DFT results

[r2SCAN+rVV10 with HSE06 band edges] tetragonal CuBSe₂(110) covered by trigonal CaMg₂N₂(0001): valence band offset E_v(CaMg₂N₂) − E_v(CuBSe₂) = 1.03 eV, conduction band offset E_c(CaMg₂N₂) − E_c(CuBSe₂) = 1.99 eV
[r2SCAN+rVV10 with dielectric-dependent hybrid r2SCAN band edges] cubic CuI(100) covered by tetragonal ZnSnAs₂(100), coincidence cell 2 (remark: not checked against measurements): valence band offset E_v(ZnSnAs₂) − E_v(CuI) = 0.22 eV, conduction band offset E_c(ZnSnAs₂) − E_c(CuI) = -2.09 eV
[r2SCAN+rVV10 with HSE06 band edges] ferroelectric orthorhombic HfO₂(100) covered by rhombohedral AlF₃(011̄2): valence band offset E_v(AlF₃) − E_v(HfO₂) = -2.92 eV, conduction band offset E_c(AlF₃) − E_c(HfO₂) = 1.79 eV
[r2SCAN+rVV10 with HSE06 band edges] tetragonal MgF₂(101) covered by tetragonal FeF₂(101): valence band offset E_v(FeF₂) − E_v(MgF₂) = 4.63 eV, conduction band offset E_c(FeF₂) − E_c(MgF₂) = -1.29 eV
[hybrid DFT (HSE06)] cubic InP(110) covered by cubic GaAs(110): valence band offset E_v(GaAs) − E_v(InP) = 0.34 eV
[r2SCAN+rVV10 with HSE06 band edges] perovskite KMgH₃(110) covered by hexagonal WS₂(0001): valence band offset E_v(WS₂) − E_v(KMgH₃) = 0.456 eV, conduction band offset E_c(WS₂) − E_c(KMgH₃) = -1.66 eV
[r2SCAN+rVV10 with HSE06 band edges] monoclinic TiS₃(001) covered by tetragonal InGaP₂(100) [zincblende (110)]: valence band offset E_v(InGaP₂) − E_v(TiS₃) = 0.58 eV, conduction band offset E_c(InGaP₂) − E_c(TiS₃) = 1.27 eV
[r2SCAN+rVV10 with HSE06 band edges] Fm-3m MgS(100) on Fm-3m ZrO2(111): valence band offset E_v(MgS) − E_v(ZrO₂) = 1.79 eV, conduction band offset E_c(MgS) − E_c(ZrO₂) = 0.63 eV
[r2SCAN+rVV10 with HSE06 band edges] tetragonal SnO₂(100) covered by trigonal Pr₂O₂Se(011̄1) (remark: 4f levels left out): valence band offset E_v(Pr₂O₂Se) − E_v(SnO₂) = 2.99 eV, conduction band offset E_c(Pr₂O₂Se) − E_c(SnO₂) = 3.14 eV
[r2SCAN+rVV10 with HSE06 band edges] cubic CdS(110) covered by rhombohedral RbNdS₂(101̄4) (remark: 4f levels left out): valence band offset E_v(RbNdS₂) − E_v(CdS) = -0.03 eV, conduction band offset E_c(RbNdS₂) − E_c(CdS) = 0.94 eV
[r2SCAN+rVV10 with HSE06 band edges] chalcopyrite AgAlTe₂(101) covered by tetragonal CdSnAs₂(101), coincidence cell 2 (remark: this method missed its lab check): valence band offset E_v(CdSnAs₂) − E_v(AgAlTe₂) = 0.63 eV, conduction band offset E_c(CdSnAs₂) − E_c(AgAlTe₂) = -1.14 eV
[r2SCAN+rVV10 with HSE06 band edges] CsCl-type TlCl(110) covered by cubic LaAlO₃(110): valence band offset E_v(LaAlO₃) − E_v(TlCl) = -0.73 eV, conduction band offset E_c(LaAlO₃) − E_c(TlCl) = 1.87 eV
[r2SCAN+rVV10 with HSE06 band edges] tetragonal PbClF(001) covered by tetragonal GeO₂(100): valence band offset E_v(GeO₂) − E_v(PbClF) = -1.37 eV
[r2SCAN+rVV10 with HSE06 band edges] P4/nmm PrSF(001) on Fd-3m Ge(100), fit 2 (remark: 4f levels left out): valence band offset E_v(PrSF) − E_v(Ge) = -2.42 eV, conduction band offset E_c(PrSF) − E_c(Ge) = -1.02 eV
[r2SCAN+rVV10 with HSE06 band edges] cubic InAs(110) covered by cubic K₂Pt(110): valence band offset E_v(K₂Pt) − E_v(InAs) = -0.694 eV, conduction band offset E_c(K₂Pt) − E_c(InAs) = 0.840 eV
[r2SCAN+rVV10 with HSE06 band edges] cubic C(111) covered by α-BiTaO₄(110): valence band offset E_v(BiTaO₄) − E_v(C) = -1.19 eV, conduction band offset E_c(BiTaO₄) − E_c(C) = -2.28 eV